Computed values

ordered WSe1.25Te0.75 [P3m1] was studied in rev-vdW-DF2, where its enthalpy of formation equals -0.34 eV per atom.
Co3Cu2Al8 [Cmmm] was studied in r²SCAN+rVV10, where its enthalpy of formation equals -0.31 eV per atom.
Within DFT (PBEsol), CSi3 [P-4m2] is found to have an enthalpy of formation of 0.24 eV per atom.
Within BLYP+D3, BaInP [P3m1] is found to have an enthalpy of formation of -0.93 eV per atom.
WMoNi4 [Pmmm] was studied in DFT (r2SCAN), where its enthalpy of formation equals -0.04 eV per atom.
Within r²SCAN+rVV10, MgHg4Te5 [I-4m2] is found to have an enthalpy of formation of -0.33 eV per atom.
FePtNi2 [I-4m2] was studied in RPA@PBEsol (remark: doubtful: it includes the strain energy of another functional's geometry), where its enthalpy of formation equals -0.21 eV per atom.
CsCuNpTe3 [Cmcm] was studied in r²SCAN+rVV10, where its enthalpy of formation equals -1.02 eV per atom.
Within r²SCAN+U, Ga2VO4 [P4122] is found to have an enthalpy of formation of -2.19 eV per atom.
Within r²SCAN+rVV10, RbCuPuCl5 [C2/c] is found to have an enthalpy of formation of -1.95 eV per atom.
CrTiO4 [P21/c] was studied in r²SCAN+U, where its enthalpy of formation equals -2.64 eV per atom.
Sr2AuAl [Amm2] was studied in DFT (PBEsol), where its enthalpy of formation equals -0.45 eV per atom.
VW2Mo3 [Cmmm] was studied in DFT (r2SCAN), where its enthalpy of formation equals -0.07 eV per atom.
Within DFT (PBEsol), VAg2 [C2/m] is found to have an enthalpy of formation of 0.32 eV per atom.
Na2ScPuSe4 [P2/m] was studied in r²SCAN+rVV10, where its enthalpy of formation equals -1.79 eV per atom.
Within DFT (r2SCAN), Sc5Ni4Pd [P4/mmm] is found to have an enthalpy of formation of -0.55 eV per atom.
PdPtP [Pnma] was studied in DFT (r2SCAN), where its enthalpy of formation equals -0.43 eV per atom.
Within r²SCAN+U, Sc4V3SiO16 [C222] is found to have an enthalpy of formation of -3.04 eV per atom.
Within DFT (r2SCAN), SrAgGa2 [Cmcm] is found to have an enthalpy of formation of -0.38 eV per atom.
WP4 [C2/c] was studied in r²SCAN+rVV10 (remark: doubtful: it includes the strain energy of another functional's geometry), where its enthalpy of formation equals -0.30 eV per atom.
Within DFT (r2SCAN), CsSc2Zr2N5 [Cmmm] is found to have an enthalpy of formation of -1.57 eV per atom.
Li2Al2GeTe6 [I-42d] was studied in r²SCAN+rVV10, where its enthalpy of formation equals -0.23 eV per atom.
CsNa2As [Fm-3m] was studied in PET-OMAD-S (machine-learned potential), where its enthalpy of formation equals -0.29 eV per atom.
AgZrF6 [P-1] was studied in DFT (r2SCAN), where its enthalpy of formation equals -2.96 eV per atom.
Within DFT (r2SCAN), trinickel diarsenide [P-4m2] is found to have an enthalpy of formation of -0.16 eV per atom.
Sc3Br2ClI6 [Cm] was studied in DFT (r2SCAN) (remark: doubtful: it includes the strain energy of another functional's geometry), where its enthalpy of formation equals -1.62 eV per atom.
Within r²SCAN+rVV10, C12H10BiI3N2 [P-1] is found to have an enthalpy of formation of -0.06 eV per atom.
Within r²SCAN+rVV10, LaNi4Bi12 [Im-3] is found to have an enthalpy of formation of -0.13 eV per atom.
Within DFT (r2SCAN), V9Os3Ir2B22 [P-6m2] is found to have an enthalpy of formation of -0.61 eV per atom.
Within r²SCAN+rVV10, BaPb2TeSe2 [P-3m1] is found to have an enthalpy of formation of -1.17 eV per atom.
Within hybrid DFT (HSE06), LaBeB3O7 [Pc] is found to have an enthalpy of formation of -2.90 eV per atom.
AgAu2InSn2 [P-4m2] was studied in DFT (r2SCAN), where its enthalpy of formation equals -0.13 eV per atom.